Simulation summary

When ringwoodite (Mg2SiO4) is calculated with r2SCAN, the lattice constant a is 8.052 Å, the density is 3.580 g/cm³, the mean distance to the nearest neighbour is 1.778 Å, the shortest distance from Si to its first shell of neighbours is 1.665 Å and the longest distance from Si to its first shell of neighbours is 1.665 Å. In the lab, it shows a = 8.076 Å (γ (spinel), 300 K, X-ray diffraction) and a density of 3.563 g/cm³ (ringwoodite).

We ran r2SCAN on Ba2CuAu3Sn4 [P-4m2] and found that its width of hyperbolic range is 0.00 eV and its mean interband ε2 from 800 to 2500 nm is 23.

We ran r2SCAN+SOC on orthorhombic Cu2ZnSnS4 [Pmn21] (remark: The undoped crystal's own electrons and holes change the coefficient by 10 μV/K or more up to 10¹⁹ per cm³ at 600 K and up to 10²⁰ at 900 K, and the second set's often at heavier doping and lower temperature too. Those values, of which some even have their sign reversed, hang on the gap, and on giving electrons and holes the same relaxation time. r2SCAN usually makes a gap too narrow. HSE06 gives these bands a gap of 1.22 eV) and found that its undoped conductivity over relaxation time (300 K) is 0.00076 ×10¹⁸ per Ω m s, its undoped conductivity over relaxation time (600 K) is 0.091 ×10¹⁸ per Ω m s and its undoped conductivity over relaxation time (900 K) is 0.55 ×10¹⁸ per Ω m s.

We ran PBEsol on Nb2Pd [I4/mcm] and found that its lowest optical phonon at the zone centre (negative if imaginary) is 83.07 cm⁻¹.

When TiFeAl2 [F-43m] is calculated with r2SCAN, the mean phonon frequency is 256 cm-1, the Debye temperature of the mean phonon frequency is 491 K, the widest phonon gap is 9 cm-1, the zero point energy is 47.6 meV/atom and the isochoric specific heat at 298 K is 0.551 J/(g K).

We ran r2SCAN on trigonal Ca3Ga3SbSi2O14 [P321] and found that its strongest Raman line is 580 cm-1, its strongest Raman line percent of area is 33, its strongest Raman line efficiency is 58 ×10⁻⁹ per cm per sr, its total Raman efficiency is 180 ×10⁻⁹ per cm per sr and its mean electronic permittivity is 3.14.

When L1₂-ordered Pt3Ag is calculated with r2SCAN, the strongest Raman line efficiency is 0 ×10⁻⁹ per cm per sr and the total Raman efficiency is 0 ×10⁻⁹ per cm per sr.

We ran r2SCAN+rVV10 with HSE06 band edges on the LaOBr(001) (matlockite structure)/Pt3Sn(111) interface and found that its electron barrier is 2.11 eV.

When In2AlBAs4 [Amm2] (+1.5% biaxial strain in the (001) plane) is calculated with PBEsol, the lowest optical phonon at the zone centre (negative if imaginary) is 44.05 cm⁻¹.

We ran r2SCAN+rVV10 on glassy silicon calcium oxynitride (Si0.63Ca0.37O0.815N0.543) (remark: a learned potential made the glass) and found that its Cahill-Pohl minimum thermal conductivity at 300 K is 1.2 W/(m K), its Cahill-Pohl minimum thermal conductivity at high temperature is 1.4 W/(m K), its longitudinal speed of sound is 6.81 km/s and its transverse speed of sound is 3.75 km/s.

When hexagonal YAuZn4 [P-6m2] is calculated with r2SCAN, the formation energy is -0.43 eV/atom.

When orthorhombic Mg2MnN3 [Cmc21] is calculated with r2SCAN, the calculated band gap is 0.68 eV.

When holes in the valence band of tetragonal SrTa2O6 [P4/mmm] is calculated with HSE06+SOC, the Seebeck coefficient at 300 K (doping 1e+18 per cm³) is 705 μV/K, the Seebeck coefficient at 300 K (doping 1e+19 per cm³) is 507 μV/K, the Seebeck coefficient at 300 K (doping 1e+20 per cm³) is 310 μV/K and the Seebeck coefficient at 300 K (doping 1e+21 per cm³) is 128 μV/K.

We ran MACE-MPA-0 (machine-learned potential) on trigonal Ce2O2Se [P-3m1] (cell parameters taken from Ce2O2S) and found that its lowest optical phonon at the zone centre (negative if imaginary) is 109.3 cm⁻¹.

When a randomly substituted solid solution of LaxY1−xIr3B2 (x = 0.467) [P6/mmm] is calculated with r2SCAN, the formation energy is -0.73 eV/atom.

When the point defect Br_S in rhombohedral GaS [R-3m] is calculated with HSE06 (remark: further charges may be stable), the transition level above valence band (+1/-1) is 1.84 eV and the transition level below conduction band (+1/-1) is 0.58 eV.

When CsDyS2 [R-3m] is calculated with r2SCAN+rVV10, the bulk modulus is 48 GPa.

We ran r2SCAN+rVV10 on monoclinic C3H5BrN2O [P21/c] and found that its gap slope with pressure is -33.6 meV/GPa, its calculated gap slope with log volume is 0.50 eV, its calculated least direct gap slope with log volume is 0.04 eV and its hydrostatic bulk modulus is 14.9 GPa.

When holes in the valence band of tetragonal InVO4 [I41/amd] is calculated with r2SCAN+SOC, the Seebeck coefficient at 300 K (doping 1e+18 per cm³) is 677 μV/K, the Seebeck coefficient at 300 K (doping 1e+19 per cm³) is 479 μV/K, the Seebeck coefficient at 300 K (doping 1e+20 per cm³) is 282 μV/K and the Seebeck coefficient at 300 K (doping 1e+21 per cm³) is 106 μV/K.

We ran r2SCAN on tetragonal SrLa2S2F4 [I4/mmm] and found that its elastic constant (C11) is 158 GPa, its elastic constant (C12) is 55.8 GPa, its elastic constant (C13) is 64.8 GPa, its elastic constant (C33) is 138 GPa, its elastic constant (C44) is 48.7 GPa and its elastic constant (C66) is 50.4 GPa.

When cubic Ti3SnO8 [P-43m] is calculated with PBEsol (remark: without LO-TO splitting), the highest zone-center phonon frequency is 759 cm-1.

When monoclinic Ce5Zr2O12 [C2/m] is calculated with r2SCAN+U, the states at the Fermi level is 0.84 per eV per atom.

When a dilute Mo solute in LaNi2Al3 [Cmcm] is calculated with r2SCAN (remark: it replaces Ni; with a chemical potential of -0.86 eV for the replaced atom), the heat of solution from its element is 1.33 eV.

We ran r2SCAN on CrB2 [P63/mmc] and found that its density is 5.26 g/cm³, its energy above competing phases is 11 meV/atom, its cohesive energy is 5.63 eV/atom and its states at Fermi level is 0.31 per eV per atom. In the lab, CrB2 (P6/mmm) shows a density of 5.2 g/cm³ (theoretical density).

We ran r2SCAN on La2Zn2Al3 [C2/m] and found that its elastic constant (C44) is 30.2 GPa, its elastic constant (C55) is 39.1 GPa, its elastic constant (C66) is 61.1 GPa, its elastic constant (C15) is 12.6 GPa, its elastic constant (C25) is -9.7 GPa and its elastic constant (C35) is -18.8 GPa.

When SrMg8Al4 [I4/mmm] is calculated with r2SCAN (remark: metallic, and in good metals electrons carry most of the heat), the bulk over shear modulus is 1.55, the longitudinal sound speed is 6.24 km/s, the transverse sound speed is 3.68 km/s, the mean sound speed is 4.07 km/s, the Debye temperature is 433 K and the minimum lattice thermal conductivity is 0.96 W/(m K).

When rhombohedral CoSc2SnO6 [R3] is calculated with HSE06, the calculated band gap is 4.16 eV.

When monoclinic Cs2CuBr3 [C2/c] is calculated with r2SCAN+rVV10, the hole mass (at 2° from [101]) is 4.7 m_e, the hole mass (along b) is 12 m_e and the hole mass (at 8° from [10−1]) is 47 m_e.

When C4F12O5Sb2 [C2/c] (at 2 GPa) is calculated with r2SCAN+D3(BJ), the calculated smallest direct gap is 4.918 eV.

We ran HISS+SOC on BaZnOSe [P3m1] and found that its lowest optical phonon at the zone centre (negative if imaginary) is 77.55 cm⁻¹.

When monoclinic MgSb2Se4 [C2/m] is calculated with r2SCAN+rVV10 and r2SCAN, the mean longitudinal polar phonon is 24 meV.

We ran HSE06 on the N_O–Zn_Ga center in beta-Ga2O3 [C2/m] (remark: the host may rearrange around N_O–Zn_Ga(+4)) and found that its metastable transition level above valence band (+5/+4) is 0.14 eV and its metastable transition level below conduction band (+5/+4) is 4.05 eV.